First-principles data

Task: estimate the HSE06 hybrid DFT result for Ce2Fe2O3S2 [I4/mmm].
Answer: calculated min. direct gap 0.46 eV